{"formula": "Au3Al", "sg": "Pm-3m", "xc": "GGA-PBEsol", "unit cell volume [Å³]": 65.97, "number of formula units Z": 1, "volume per atom [Å³]": 16.49}
{"formula": "AlCuAuLi", "sg": "F-43m", "xc": "GGA-PBEsol", "unit cell volume (Z = 4) [Å³]": 217.8}
{"formula": "CdNa2GeS4", "sg": "Pc", "xc": "r²SCAN+rVV10", "cell volume V (16 atoms) [Å³]": 396.3}
{"formula": "NiGeRuO5", "sg": "P-1", "xc": "r²SCAN+U", "conventional cell volume (Z = 2) [Å³]": 163.4, "volume per atom [Å³]": 10.21}
{"formula": "HfSrO3", "sg": "R-3", "xc": "vdW-DF2", "conventional cell volume (hexagonal axes) [Å³]": 473.8, "number of atoms in the cell": 30}
{"formula": "ferroelectric perovskite TiCdO3", "sg": "Pna21", "xc": "GGA-PBEsol", "conventional cell volume [Å³]": 219.6, "number of formula units Z": 4}
{"formula": "Ba8Sb3As", "sg": "Amm2", "xc": "SevenNet-l3i5 (machine-learned potential)", "unit cell volume [Å³]": 1038, "number of formula units Z": 2}
{"formula": "GaHg2Te3I", "sg": "P1", "xc": "r²SCAN+rVV10", "volume of the conventional unit cell [Å³]": 239.2, "number of atoms in the cell": 7, "volume per atom [Å³]": 34.17}
{"formula": "Ti3Li5O8", "sg": "R-3m", "xc": "r²SCAN+U", "unit cell volume (hexagonal axes, 48 atoms) [Å³]": 426.2, "volume per atom [Å³]": 8.880}
{"formula": "ordered Zr0.5Ti0.5Cl2F", "sg": "I4/mmm", "xc": "GGA-PBEsol", "cell volume (16 atoms) [Å³]": 385.3}
{"formula": "Sn3Y5N8", "sg": "R-3m", "xc": "r²SCAN", "volume of the unit cell (hexagonal axes, 48 atoms) [Å³]": 701.1}
{"formula": "Al2Ag6Mg", "sg": "P-3m1", "xc": "r²SCAN", "conventional cell volume [Å³]": 153.8, "number of formula units Z": 1}